Simulation summary

CaRuNiO6 (space group P312) by hybrid DFT (HSE06) → volume of the unit cell 106.9 Å³, number of formula units Z 1, volume per atom 11.88 Å³
NbWReC (space group P4/nmm) by DFT (r2SCAN) → unit-cell volume 106.8 Å³, number of atoms in the cell 8